Within r2SCAN, Ca3Au3Al [C2/m] is found to have a field gradient Vzz (Al) of 1.77 ×10²¹ V/m², a field gradient's asymmetry (Al) of 0.33, a quadrupole coupling size (Al) of 6.27 MHz and a highest NQR line (Al) of 1.84 MHz. RaBOF3 [P21/c, no. 14] was studied in r2SCAN, where its field gradient Vzz (O) equals 10.0 ×10²¹ V/m², its field gradient's asymmetry (O) equals 0.45, its quadrupole coupling size (O) equals 6.19 MHz and its highest NQR line (O) equals 1.79 MHz. Y3Ti3Rh9Si2 [P-62m, no. 189] was studied in r2SCAN, where its field gradient Vzz (Si) equals -0.94 ×10²¹ V/m² and its field gradient's asymmetry (Si) equals 0.00. KBaI3 [Cmcm, no. 63] was studied in r2SCAN+rVV10, where its field gradient Vzz (K) equals -0.75 ×10²¹ V/m², its field gradient's asymmetry (K) equals 0.74, its quadrupole coupling size (K) equals 1.09 MHz, its highest NQR line (K) equals 0.594 MHz, its field gradient Vzz (Ba) equals -1.56 ×10²¹ V/m² and its field gradient's asymmetry (Ba) equals 0.77. Within r2SCAN+rVV10, Ba2CuAg [R3m, no. 160] is found to have a field gradient Vzz (Cu) of 5.03 ×10²¹ V/m², a field gradient's asymmetry (Cu) of 0.00, a quadrupole coupling size (Cu) of 26.7 MHz, a highest NQR line (Cu) of 13.4 MHz, a field gradient Vzz (Ag) of 10.0 ×10²¹ V/m² and a field gradient's asymmetry (Ag) of 0.00. Within r2SCAN, YCu2ZnGa [Imm2, no. 44] is found to have a field gradient Vzz (Ga) of -1.30 ×10²¹ V/m², a field gradient's asymmetry (Ga) of 0.22, a quadrupole coupling size (Ga) of 5.36 MHz and a highest NQR line (Ga) of 2.70 MHz. Within r2SCAN, Bi3O4Br [Pnna] is found to have a field gradient Vzz (Br) of 5.37 ×10²¹ V/m², a field gradient's asymmetry (Br) of 0.34, a quadrupole coupling size (Br) of 40.1 MHz and a highest NQR line (Br) of 20.4 MHz. Within r2SCAN+U, SrMg14MnO16 [Pmmm, no. 47] is found to have a field gradient Vzz (Sr) of -12.6 ×10²¹ V/m², a field gradient's asymmetry (Sr) of 0.28, a quadrupole coupling size (Sr) of 93.0 MHz, a highest NQR line (Sr) of 15.4 MHz, a field gradient Vzz (Mn) of -8.31 ×10²¹ V/m² and a field gradient's asymmetry (Mn) of 0.42. Within r2SCAN, Mg8RuIr2 [Immm, no. 71] is found to have a field gradient Vzz (Ru) of -3.72 ×10²¹ V/m², a field gradient's asymmetry (Ru) of 0.92, a quadrupole coupling size (Ru) of 41.3 MHz and a highest NQR line (Ru) of 11.1 MHz. Cu2InSi [P21/m, no. 11] was studied in r2SCAN, where its field gradient Vzz (Cu) equals -3.49 ×10²¹ V/m², its field gradient's asymmetry (Cu) equals 0.89, its quadrupole coupling size (Cu) equals 18.6 MHz, its highest NQR line (Cu) equals 10.4 MHz, its field gradient Vzz (In) equals -4.18 ×10²¹ V/m² and its field gradient's asymmetry (In) equals 0.19. Within r2SCAN+U, Li2VF5·H2O [P-1, no. 2] is found to have a field gradient Vzz (V) of -8.61 ×10²¹ V/m², a field gradient's asymmetry (V) of 0.16, a quadrupole coupling size (V) of 10.8 MHz, a highest NQR line (V) of 2.31 MHz, a field gradient Vzz (O) of -12.3 ×10²¹ V/m² and a field gradient's asymmetry (O) of 0.78. Fr2RbNbTe4 [I-42m, no. 121] was studied in r2SCAN+rVV10, where its field gradient Vzz (Nb) equals 0.016 ×10²¹ V/m², its field gradient's asymmetry (Nb) equals 0.00, its quadrupole coupling size (Nb) equals 0.127 MHz, its highest NQR line (Nb) equals 0.021 MHz, its field gradient Vzz (Te) equals 3.74 ×10²¹ V/m² and its field gradient's asymmetry (Te) equals 0.31.